r2SCAN meta-GGA run on Li3PuTi2S6 in C2/m, No. 12 finished: zz component of the Ti electric-field-gradient tensor in its principal axis system = 4.12 ×10²¹ V/m², electric field gradient asymmetry η at the titanium nucleus = 0.01, modulus of the titanium nuclear quadrupole coupling e²Qq/h = 24.6 MHz, highest Ti NQR frequency = 5.27 MHz
r²SCAN+U run on MgV3O(PO4)3 in P21/m, No. 11 finished: zz component of the Mg electric-field-gradient tensor in its principal axis system = -1.19 ×10²¹ V/m², electric field gradient asymmetry η at the magnesium nucleus = 0.13, modulus of the magnesium nuclear quadrupole coupling e²Qq/h = 5.70 MHz, highest Mg NQR frequency = 1.71 MHz
r2SCAN meta-GGA run on La5Cu2Ag in I4/mcm, No. 140 finished: zz component of the Cu electric-field-gradient tensor in its principal axis system = 5.38 ×10²¹ V/m², electric field gradient asymmetry η at the copper nucleus = 0.20, modulus of the copper nuclear quadrupole coupling e²Qq/h = 28.6 MHz, highest Cu NQR frequency = 14.4 MHz, zz component of the Ag electric-field-gradient tensor in its principal axis system = -7.02 ×10²¹ V/m², electric field gradient asymmetry η at the silver nucleus = 0.00
r2SCAN meta-GGA run on Na2ZnS2 in P21/c, No. 14 finished: zz component of the Zn electric-field-gradient tensor in its principal axis system = -4.13 ×10²¹ V/m², electric field gradient asymmetry η at the zinc nucleus = 0.76, modulus of the zinc nuclear quadrupole coupling e²Qq/h = 12.2 MHz, highest Zn NQR frequency = 3.35 MHz
r2SCAN meta-GGA run on Ra2ScO3Cl in P4/nmm finished: zz component of the Sc electric-field-gradient tensor in its principal axis system = 3.82 ×10²¹ V/m², electric field gradient asymmetry η at the scandium nucleus = 0.00, modulus of the scandium nuclear quadrupole coupling e²Qq/h = 20.3 MHz, highest Sc NQR frequency = 4.35 MHz, zz component of the Cl electric-field-gradient tensor in its principal axis system = 1.74 ×10²¹ V/m², electric field gradient asymmetry η at the chlorine nucleus = 0.00
r2SCAN meta-GGA run on BaMgAg in Pnma finished: zz component of the Ba electric-field-gradient tensor in its principal axis system = 4.81 ×10²¹ V/m², electric field gradient asymmetry η at the barium nucleus = 0.55, modulus of the barium nuclear quadrupole coupling e²Qq/h = 27.4 MHz, highest Ba NQR frequency = 14.4 MHz, zz component of the Mg electric-field-gradient tensor in its principal axis system = -0.28 ×10²¹ V/m², electric field gradient asymmetry η at the magnesium nucleus = 0.44
r2SCAN meta-GGA run on Ba2Pt3Ga in Pmm2 finished: zz component of the Ga electric-field-gradient tensor in its principal axis system = 14.1 ×10²¹ V/m², electric field gradient asymmetry η at the gallium nucleus = 0.23, modulus of the gallium nuclear quadrupole coupling e²Qq/h = 58.3 MHz, highest Ga NQR frequency = 29.4 MHz
r2SCAN meta-GGA run on Zn3(VO)2(PO4)4 in Fmm2, No. 42 finished: zz component of the V electric-field-gradient tensor in its principal axis system = -2.08 ×10²¹ V/m², electric field gradient asymmetry η at the vanadium nucleus = 0.97, modulus of the vanadium nuclear quadrupole coupling e²Qq/h = 2.61 MHz, highest V NQR frequency = 0.504 MHz
r²SCAN+U run on Ag3CrF6 in R-3c finished: zz component of the Ag electric-field-gradient tensor in its principal axis system = -3.11 ×10²¹ V/m², electric field gradient asymmetry η at the silver nucleus = 0.36, zz component of the Cr electric-field-gradient tensor in its principal axis system = 0.43 ×10²¹ V/m², electric field gradient asymmetry η at the chromium nucleus = 0.00, modulus of the chromium nuclear quadrupole coupling e²Qq/h = 1.57 MHz, highest Cr NQR frequency = 0.784 MHz
r2SCAN meta-GGA run on La4Au3In in Pmm2, No. 25 finished: zz component of the In electric-field-gradient tensor in its principal axis system = -5.60 ×10²¹ V/m², electric field gradient asymmetry η at the indium nucleus = 0.79, modulus of the indium nuclear quadrupole coupling e²Qq/h = 104 MHz, highest In NQR frequency = 16.5 MHz
r2SCAN meta-GGA run on Hf3Ti2Zn3 in Immm finished: zz component of the Ti electric-field-gradient tensor in its principal axis system = 1.44 ×10²¹ V/m², electric field gradient asymmetry η at the titanium nucleus = 0.57, modulus of the titanium nuclear quadrupole coupling e²Qq/h = 8.62 MHz, highest Ti NQR frequency = 1.78 MHz
r2SCAN meta-GGA run on CdAl2Se2S2 in C2, No. 5 finished: zz component of the Cd electric-field-gradient tensor in its principal axis system = 4.14 ×10²¹ V/m², electric field gradient asymmetry η at the cadmium nucleus = 0.69, zz component of the Se electric-field-gradient tensor in its principal axis system = -13.2 ×10²¹ V/m², electric field gradient asymmetry η at the selenium nucleus = 0.38, zz component of the S electric-field-gradient tensor in its principal axis system = -7.47 ×10²¹ V/m², electric field gradient asymmetry η at the sulfur nucleus = 0.28
r2SCAN meta-GGA run on Cs2SeOF4 in Cmcm finished: zz component of the F electric-field-gradient tensor in its principal axis system = 11.7 ×10²¹ V/m², electric field gradient asymmetry η at the fluorine nucleus = 0.15
r2SCAN meta-GGA run on W11MoO36 in Pmmm, No. 47 finished: zz component of the Mo electric-field-gradient tensor in its principal axis system = -4.16 ×10²¹ V/m², electric field gradient asymmetry η at the molybdenum nucleus = 0.62, modulus of the molybdenum nuclear quadrupole coupling e²Qq/h = 2.21 MHz, highest Mo NQR frequency = 0.623 MHz
r²SCAN+rVV10 run on Sr4SbAs2 in I-42d, No. 122 finished: zz component of the Sr electric-field-gradient tensor in its principal axis system = -2.68 ×10²¹ V/m², electric field gradient asymmetry η at the strontium nucleus = 0.72, modulus of the strontium nuclear quadrupole coupling e²Qq/h = 19.8 MHz, highest Sr NQR frequency = 3.15 MHz, zz component of the Sb electric-field-gradient tensor in its principal axis system = 4.98 ×10²¹ V/m², electric field gradient asymmetry η at the antimony nucleus = 0.00
r²SCAN+rVV10 run on K6GeBr8 in R-3 finished: zz component of the K electric-field-gradient tensor in its principal axis system = -0.65 ×10²¹ V/m², electric field gradient asymmetry η at the potassium nucleus = 0.82, modulus of the potassium nuclear quadrupole coupling e²Qq/h = 0.952 MHz, highest K NQR frequency = 0.527 MHz, zz component of the Ge electric-field-gradient tensor in its principal axis system = 0.20 ×10²¹ V/m², electric field gradient asymmetry η at the germanium nucleus = 0.00
r²SCAN+rVV10 run on Rb2Pu2ZrS6 in C2/m, No. 12 finished: zz component of the Rb electric-field-gradient tensor in its principal axis system = -5.46 ×10²¹ V/m², electric field gradient asymmetry η at the rubidium nucleus = 0.13, modulus of the rubidium nuclear quadrupole coupling e²Qq/h = 17.6 MHz, highest Rb NQR frequency = 8.84 MHz, zz component of the Zr electric-field-gradient tensor in its principal axis system = -1.04 ×10²¹ V/m², electric field gradient asymmetry η at the zirconium nucleus = 0.17
r2SCAN meta-GGA run on HfTa2Mo3 in P4/mmm, No. 123 finished: zz component of the Hf electric-field-gradient tensor in its principal axis system = -2.68 ×10²¹ V/m², electric field gradient asymmetry η at the hafnium nucleus = 0.00, modulus of the hafnium nuclear quadrupole coupling e²Qq/h = 218 MHz, highest Hf NQR frequency = 46.8 MHz
r2SCAN meta-GGA run on BaPd4F12 in Im-3m finished: zz component of the Ba electric-field-gradient tensor in its principal axis system = -1.19 ×10²¹ V/m², electric field gradient asymmetry η at the barium nucleus = 0.00, modulus of the barium nuclear quadrupole coupling e²Qq/h = 6.80 MHz, highest Ba NQR frequency = 3.40 MHz, zz component of the F electric-field-gradient tensor in its principal axis system = 22.5 ×10²¹ V/m², electric field gradient asymmetry η at the fluorine nucleus = 0.15
r2SCAN meta-GGA run on LaMg2AuIn in I4mm finished: zz component of the La electric-field-gradient tensor in its principal axis system = 9.48 ×10²¹ V/m², electric field gradient asymmetry η at the lanthanum nucleus = 0.00, modulus of the lanthanum nuclear quadrupole coupling e²Qq/h = 47.2 MHz, highest La NQR frequency = 10.1 MHz, zz component of the Mg electric-field-gradient tensor in its principal axis system = 0.63 ×10²¹ V/m², electric field gradient asymmetry η at the magnesium nucleus = 0.69
r2SCAN meta-GGA run on Y3Ni7B2 in R-3m, No. 166 finished: zz component of the B electric-field-gradient tensor in its principal axis system = -0.30 ×10²¹ V/m², electric field gradient asymmetry η at the boron nucleus = 0.00, modulus of the boron nuclear quadrupole coupling e²Qq/h = 0.298 MHz, highest B NQR frequency = 0.149 MHz
r²SCAN+rVV10 run on Rb6OTe2 in P-3m1, No. 164 finished: zz component of the Rb electric-field-gradient tensor in its principal axis system = -7.64 ×10²¹ V/m², electric field gradient asymmetry η at the rubidium nucleus = 0.61, modulus of the rubidium nuclear quadrupole coupling e²Qq/h = 24.7 MHz, highest Rb NQR frequency = 13.1 MHz, zz component of the O electric-field-gradient tensor in its principal axis system = 2.88 ×10²¹ V/m², electric field gradient asymmetry η at the oxygen nucleus = 0.00
r²SCAN+rVV10 run on YInS3 in P21/m, No. 11 finished: zz component of the Y electric-field-gradient tensor in its principal axis system = 3.95 ×10²¹ V/m², electric field gradient asymmetry η at the yttrium nucleus = 0.38, zz component of the In electric-field-gradient tensor in its principal axis system = 11.6 ×10²¹ V/m², electric field gradient asymmetry η at the indium nucleus = 0.70, modulus of the indium nuclear quadrupole coupling e²Qq/h = 216 MHz, highest In NQR frequency = 34.6 MHz
r2SCAN meta-GGA run on HoRh2Si2 in I4/mmm finished: zz component of the Rh electric-field-gradient tensor in its principal axis system = -1.35 ×10²¹ V/m², electric field gradient asymmetry η at the rhodium nucleus = 0.00, zz component of the Si electric-field-gradient tensor in its principal axis system = 0.61 ×10²¹ V/m², electric field gradient asymmetry η at the silicon nucleus = 0.00
r2SCAN meta-GGA run on Ta5NbPt2 in P-4m2, No. 115 finished: zz component of the Nb electric-field-gradient tensor in its principal axis system = 8.51 ×10²¹ V/m², electric field gradient asymmetry η at the niobium nucleus = 0.00, modulus of the niobium nuclear quadrupole coupling e²Qq/h = 65.8 MHz, highest Nb NQR frequency = 11.0 MHz
r²SCAN+rVV10 run on Cs2HgCdBr6 in P21/c finished: zz component of the Cs electric-field-gradient tensor in its principal axis system = 2.28 ×10²¹ V/m², electric field gradient asymmetry η at the cesium nucleus = 0.58, modulus of the cesium nuclear quadrupole coupling e²Qq/h = 0.189 MHz, highest Cs NQR frequency = 0.039 MHz, zz component of the Cd electric-field-gradient tensor in its principal axis system = 6.55 ×10²¹ V/m², electric field gradient asymmetry η at the cadmium nucleus = 0.10
r²SCAN+rVV10 run on CaAuBi2 in I4/mmm, No. 139 finished: zz component of the Ca electric-field-gradient tensor in its principal axis system = -0.15 ×10²¹ V/m², electric field gradient asymmetry η at the calcium nucleus = 0.00, modulus of the calcium nuclear quadrupole coupling e²Qq/h = 0.149 MHz, highest Ca NQR frequency = 0.032 MHz
r²SCAN+rVV10 run on Ba2TiSeS3 in Immm, No. 71 finished: zz component of the Ba electric-field-gradient tensor in its principal axis system = -3.57 ×10²¹ V/m², electric field gradient asymmetry η at the barium nucleus = 0.15, modulus of the barium nuclear quadrupole coupling e²Qq/h = 20.4 MHz, highest Ba NQR frequency = 10.2 MHz, zz component of the Ti electric-field-gradient tensor in its principal axis system = 1.45 ×10²¹ V/m², electric field gradient asymmetry η at the titanium nucleus = 0.42
r2SCAN meta-GGA run on La2MgSnO6 in R-3, No. 148 finished: zz component of the La electric-field-gradient tensor in its principal axis system = 14.8 ×10²¹ V/m², electric field gradient asymmetry η at the lanthanum nucleus = 0.00, modulus of the lanthanum nuclear quadrupole coupling e²Qq/h = 73.9 MHz, highest La NQR frequency = 15.8 MHz, zz component of the Mg electric-field-gradient tensor in its principal axis system = 0.43 ×10²¹ V/m², electric field gradient asymmetry η at the magnesium nucleus = 0.00
r2SCAN meta-GGA run on CaAl2 in P63/mmc finished: zz component of the Ca electric-field-gradient tensor in its principal axis system = -0.20 ×10²¹ V/m², electric field gradient asymmetry η at the calcium nucleus = 0.00, modulus of the calcium nuclear quadrupole coupling e²Qq/h = 0.192 MHz, highest Ca NQR frequency = 0.041 MHz, zz component of the Al electric-field-gradient tensor in its principal axis system = 1.47 ×10²¹ V/m², electric field gradient asymmetry η at the aluminum nucleus = 0.00
r²SCAN+rVV10 run on TlTaI6 in C2/c, No. 15 finished: zz component of the Tl electric-field-gradient tensor in its principal axis system = 7.62 ×10²¹ V/m², electric field gradient asymmetry η at the thallium nucleus = 0.03, zz component of the Ta electric-field-gradient tensor in its principal axis system = 4.72 ×10²¹ V/m², electric field gradient asymmetry η at the tantalum nucleus = 0.95, modulus of the tantalum nuclear quadrupole coupling e²Qq/h = 362 MHz, highest Ta NQR frequency = 70.0 MHz
r²SCAN+rVV10 run on Mg3Ga2Se6 in R3 finished: zz component of the Mg electric-field-gradient tensor in its principal axis system = -1.28 ×10²¹ V/m², electric field gradient asymmetry η at the magnesium nucleus = 0.20, modulus of the magnesium nuclear quadrupole coupling e²Qq/h = 6.15 MHz, highest Mg NQR frequency = 1.83 MHz